Calculated properties

Pd3In (Pm-3m) ([110] axis strained uniaxially by +1.6%) was studied in WC, where its theoretical band gap Eg equals 0.00 eV.
Within DFT (r2SCAN), tantalum(V) oxide (Pbam) is found to have an energy above the convex hull of 114 meV atom⁻¹, an E_coh of 7.28 eV atom⁻¹, a ρ_calc of 6.06 g/cm³ and a DFT+SOC formation energy of -2.972 eV atom⁻¹. When Ta2O5 (orthorhombic) is measured, the formation enthalpy is -3.032 eV/atom. When Ta2O5 (phase not stated) is measured, the cohesive energy is 7.16 eV per atom (atomization enthalpy at 298 K, from measured heats, thermochemical cycle) and the density is 8.2 g/cm³ (printed as specific gravity).
Sr4SnTe5 (I4) was studied in r²SCAN+rVV10, where its rms vibrational amplitude of strontium along a single axis at T = 298 K equals 0.114 Å, its rms vibrational amplitude of tin along a single axis at T = 298 K equals 0.137 Å and its rms vibrational amplitude of tellurium along a single axis at T = 298 K equals 0.112 Å.
Ni8Ga2B (Immm) was studied in DFT (r2SCAN), where its occupation n_2p per B atom equals 2.8 and its band center ε_2p − EF of occupied B states equals -4.50 eV.
Within DFT (r2SCAN), CaYNi4 (F-43m) is found to have a bulk modulus B of 115 GPa.
Within r²SCAN+rVV10, amorphous Ge23As18Se41Te18 (remark: a learned potential made the glass; this method failed its lab check; its conductivities tend to be low) is found to have a 100 K thermal conductivity by the Allen-Feldman (AF) method of 0.125 W/mK, a 150 K thermal conductivity by the Allen-Feldman (AF) method of 0.131 W/mK, a 200 K thermal conductivity by the Allen-Feldman (AF) method of 0.134 W/mK, a 250 K thermal conductivity by the Allen-Feldman (AF) method of 0.136 W/mK, a 400 K thermal conductivity by the Allen-Feldman (AF) method of 0.137 W/mK and a 500 K thermal conductivity by the Allen-Feldman (AF) method of 0.138 W/mK.
Within PBEsol+DMFT at 600 K with a fixed double counting, paramagnetic, LaCo2Cu3 (P6/mmm) (double counting: fixed, bands: pbesol, kelvin: 600) is found to have a DMFT gap in the paramagnetic phase of 0.0 eV, an effective mass enhancement from dynamical mean-field theory of 2.31, a DMFT Sommerfeld coefficient per mole of formula units of 68.7 mJ/(mol K²), a largest persistent on-site moment along one axis in the paramagnetic DMFT solution of 0.80 Bohr magnetons and a maximum instantaneous local moment along a single axis (DMFT) of 1.56 Bohr magnetons.
Within DFT (r2SCAN), CoNiGe2 (Pmc21) is found to have a magnetization M of 0.00 μ_B/atom.